Ruddlesden-Popper Zr<sub>3</sub>Ba<sub>4</sub>S<sub>10</sub>(001) surface [I4/mmm], S-terminated, with Ba beneath, from the bulk band edges; r²SCAN+rVV10; E<sub>vac</sub> − E<sub>CBM</sub> 3.8 eV
orthorhombic Rh<sub>2</sub>Nb<sub>3</sub>Ta<sub>3</sub> [Pmm2]; r2SCAN meta-GGA; E<sub>form</sub> -0.3 eV per atom
trigonal Sn<sub>2</sub>Ti<sub>3</sub>HfC<sub>2</sub> [P3m1]; r2SCAN meta-GGA; calculated energy band gap 0.0 eV
tetragonal AlAgPo<sub>2</sub> [I-42d]; HSE06+D3; magnetic moment per atom 0.0 μB per atom
SmMgGa [P-62m], holes; r²SCAN + spin-orbit coupling (remark: The undoped crystal's own electrons and holes change the coefficient by 10 μV/K or more up to 10²⁰ per cm³ at 300 K, up to 10²¹ at 600 K and up to 10²¹ at 900 K, and the second set's often at heavier doping and lower temperature too. Those values, of which some even have their sign reversed, hang on the overlap, and on giving electrons and holes the same relaxation time. r2SCAN can close a real gap. In the DFT code and without spin-orbit coupling, HSE06 gives these bands no gap); maximum power factor per unit relaxation time (PF/τ) at room temperature 2.4 ×10¹⁰ W/(m K² s); maximum power factor per unit relaxation time (PF/τ) at 600 K 7.2 ×10¹⁰ W/(m K² s); maximum power factor per unit relaxation time (PF/τ) at 900 K 7.6 ×10¹⁰ W/(m K² s)
platinum (111) deposited on copper dialuminide (211), coincidence cell 3; r²SCAN+rVV10; ideal work of separation 4.59 J/m^2; minimum atom–atom distance between film and substrate 2.40 Å; contact potential difference (CPD) 1.62 eV
monoclinic SnAl<sub>2</sub>InS<sub>6</sub> [C2/c]; r2SCAN meta-GGA; E<sub>form</sub> -0.9 eV per atom
Rh2Sn on Ge(001); r2SCAN meta-GGA; specific interface energy γ<sub>i</sub> 0.19 J/m^2
C34H18O2 [C2]; r²SCAN+rVV10; energy above the convex hull 194 meV atom⁻¹; cohesion energy 5.75 eV per atom; density ρ 1.44 g cm⁻³
tetragonal SnPd<sub>6</sub>Cr [P4/mmm]; r2SCAN meta-GGA (remark: metallic, and in good metals electrons carry most of the heat); ratio of bulk to shear moduli (K/G) 3.24; longitudinal speed of sound 4.63 km s⁻¹; shear wave velocity 2.16 km s⁻¹; average sound speed v<sub>avg</sub> 2.44 km s⁻¹; Debye temperature T<sub>D</sub> 292 K; minimum lattice contribution to the thermal conductivity 0.81 W/(m·K)
tetragonal Fe<sub>6</sub>VSi [P4/mmm]; r2SCAN meta-GGA; volume-specific absorption cross-section σ<sub>abs</sub>/V of a small sphere in H₂O (400–700 nm) 12 μm²/μm³; volume-specific absorption cross-section σ<sub>abs</sub>/V of a small sphere in H₂O (700–1350 nm) 3.9 μm²/μm³
orthorhombic InHg<sub>2</sub>KSe<sub>4</sub> [I222]; HSE06 hybrid DFT; calculated minimum vertical band gap 2.400 eV
tetragonal CdBi<sub>2</sub>O<sub>2</sub>F<sub>4</sub> [I4mm]; r²SCAN+rVV10; calculated energy band gap 2.0 eV
orthorhombic Zn<sub>3</sub>Nb<sub>2</sub>Ti<sub>3</sub> [Immm]; r2SCAN meta-GGA; logarithmic derivative of the magnetic moment with respect to volume 1.57; bulk modulus B 126 GPa
rhombohedral Cd<sub>4</sub>MgS<sub>5</sub> [R3m], indium incorporated on the cadmium sublattice (InCd), site 3a at 0 0 0.8, in the growth that favours it most; r²SCAN+rVV10 with HSE06 band edges; formation energy at the VBM for charge state +1 -1.68 eV; formation energy at the VBM for charge state 0 0.67 eV
orthorhombic Cu<sub>2</sub>SiS<sub>3</sub> [Cmc2<sub>1</sub>]; r2SCAN meta-GGA; E<sub>form</sub> -0.5 eV per atom
monoclinic Er<sub>2</sub>DyLi<sub>3</sub>S<sub>6</sub> [C2/m]; HSE06 hybrid DFT (remark: 4f levels left out); calculated energy band gap 2.9 eV
Sc2Ti2O7 [C2/m]; r2SCAN meta-GGA; m<sub>e</sub>* (⊥ bc) 2.8 m0; electron effective mass along b 5.3 m0; effective electron mass in the c direction 9.3 m0
rhombohedral ZnMgO<sub>2</sub> [R-3m]; r²SCAN + spin-orbit coupling; r2SCAN-calculated gap including spin-orbit effects 2.45 eV [observed: Mg0.5Zn0.5O (alloy): band gap 4.5 eV (film, metastable solid solution)]
alpha-GeTe [R3m], Mg on Ge's site, in the growth that favours it most; r²SCAN+rVV10 with HSE06 band edges; defect formation energy with E<sub>F</sub> halfway between the VBM and CBM 0.36 eV
monoclinic Mg<sub>3</sub>BO<sub>5</sub>H<sub>2</sub>F [P2<sub>1</sub>/m]; HSE06 hybrid DFT; calculated energy band gap 5.9 eV
cinnabar-type HgSe [P3<sub>2</sub>21], n-type conduction; HSE06 + spin-orbit coupling; Seebeck coefficient at room temperature and a carrier concentration of 1e+18 cm⁻³ -396 uV/K; Seebeck coefficient at room temperature and a carrier concentration of 1e+19 cm⁻³ -204 uV/K; Seebeck coefficient at room temperature and a carrier concentration of 1e+20 cm⁻³ -55 uV/K
tetragonal GaMg<sub>2</sub>CuS<sub>4</sub> [I-42m]; NEVPT2; Co(II) ⁴T1(F) d–d band energy 0.859 eV; Co²⁺ ⁴A_2 → ⁴T_1(P) transition energy 2.37 eV
HfTi2Fe3Ir3Ga3 [Imm2]; HISS; calculated energy band gap 1.8 eV